DFT results

HSE06+D3 gives C7H8N4Te (space group P21) a shortest C–X distance (X in the first shell) of 1.080 Å and a largest C–ligand distance in the first coordination shell of 1.417 Å.